Computed values

1. YNiSb (F-43m): r²SCAN conventional cell volume (Z = 4) 253.7 Å³, volume per atom 21.14 Å³
2. lanarkite (Pb<sub>2</sub>SO<sub>5</sub>): GGA-PBEsol conventional cell volume (32 atoms) 498.1 Å³
3. CoGa<sub>2</sub>Al<sub>6</sub> (P-62m): r²SCAN conventional cell volume (9 atoms) 140.8 Å³
4. Mg<sub>2</sub>RuZn (Imm2): r²SCAN conventional cell volume 125.4 Å³, number of atoms in the cell 8
5. monoclinic NaSbS<sub>2</sub>: HSE conventional cell volume 393.4 Å³, number of atoms in the cell 16
6. MgZnSn<sub>2</sub>P<sub>3</sub>Sb (P1): DFT-LDA conventional cell volume 198.6 Å³, number of formula units Z 1
7. PbCdSeS (R3m): DFT-LDA conventional cell volume (hexagonal axes, 12 atoms) 278.9 Å³, volume per atom 23.24 Å³
8. ilmenite-type MgGeO<sub>3</sub> (R-3): rigid-ion Morse (force field) conventional cell volume (hexagonal axes) 297.8 Å³, number of formula units Z 6
9. KLi<sub>2</sub>SeCl (I4mm): DFT-LDA conventional cell volume (Z = 2) 210.5 Å³, volume per atom 21.05 Å³
10. InOsO<sub>4</sub> (P2<sub>1</sub>2<sub>1</sub>2): r²SCAN conventional cell volume (Z = 2) 140.4 Å³
11. Ge2SiN4 (Cc): GGA-PBEsol conventional cell volume (Z = 4) 300.2 Å³
12. SrBiCuS<sub>3</sub> (Cmcm): r²SCAN conventional cell volume (24 atoms) 545.0 Å³, volume per atom 22.71 Å³